DFT results

When trigonal AgCuAl3 in P3m1, no. 156 is calculated with r²SCAN, the volume of the conventional unit cell (5 atoms) is 80.40 Å³ and the volume per atom is 16.08 Å³.